Simulation summary

Task: estimate the r2SCAN+rVV10 and r2SCAN result for SeS in C2.
Answer: hole Fröhlich parameter αh 0.110, hole polaron binding energy 2.3 meV, hole effective mass including the polaron correction 0.94 m_0 and effective LO phonon energy ħω_LO 21 meV

Task: estimate the r2SCAN result for monoclinic KCaBeF₅ in C2/c.
Answer: ΔE_hull 64 meV per atom, cohesive energy (E_coh) 5.04 eV per atom and mass per unit volume 2.51 g/cc

Task: estimate the r2SCAN+rVV10 result for orthorhombic NbPtTe₅ in Cmcm.
Answer: interband ε2 at 0.5 eV 31, interband ε2 at 0.75 eV 26, interband ε2 at 1 eV 23, interband ε2 at 1.25 eV 23, interband ε2 at 1.5 eV 14 and interband ε2 at 2 eV 13

Task: estimate the EV93 result for tetragonal Ag₂AlGaS₄ in I4̄ (1:1 superlattice).
Answer: calculated E_gap 2.15 eV

Task: estimate the r2SCAN result for GeSi7 in P-43m.
Answer: avg. Bader charge (Ge) -0.40 e and avg. Bader charge (Si) 0.06 e

Task: estimate the r2SCAN result for orthorhombic RhPtSn₂ in Pmc2₁.
Answer: intensity reflection coefficient at 450 nm 50 %, intensity reflection coefficient at 550 nm 52 %, intensity reflection coefficient at 633 nm 55 % and intensity reflection coefficient at 650 nm 55 %

Q: What does r2SCAN give for Sm3Ru2Ge4 in C2/m?
A: The ratio of absorption cross-section to particle volume for a small sphere suspended in water at wavelengths of 400 to 700 nm is 15 μm²/μm³ and the ratio of absorption cross-section to particle volume for a small sphere suspended in water at wavelengths of 700 to 1350 nm is 6.4 μm²/μm³.

Task: estimate the r2SCAN result for tetragonal La₂MgNi₃Ga₄ in P4̄m2.
Answer: principal component of the electric field gradient at the lanthanum site 8.01 ×10²¹ V/m², La quadrupolar asymmetry parameter ηQ 0.10, La quadrupolar coupling constant CQ (absolute value) 39.9 MHz, La NQR frequency ν_NQR (highest line) 8.54 MHz, principal component of the electric field gradient at the magnesium site -0.34 ×10²¹ V/m² and Mg quadrupolar asymmetry parameter ηQ 0.00

Q: What does r2SCAN+SOC give for the (010) surface of V5Ru6Zn in Cmmm (6.3 Å film)?
A: The WF is 4.96 eV.

Q: What does r2SCAN give for cubic Ni₇Pd in Fm3̄m?
A: The maximum magnetic moment on an individual atom is 0.88 μB, the saturation magnetic polarisation Js is 0.73 T, the Fermi-level spin polarization magnitude is 77 % and the min(E_non-FM) − EFM is 66 meV per magnetic atom.

Q: What does r2SCAN+rVV10 give for cubic Cu₃Au(111) on L12 NbRh₃(111)?
A: The work of separation per unit area is 4.14 J/m2, the minimum distance across the interface d_min is 2.62 angstrom and the CPD is -0.24 eV.

Q: What does PBEsol give for SrCuGe3 in I4mm?
A: The average volume per atom is 19.5 Å³ per atom.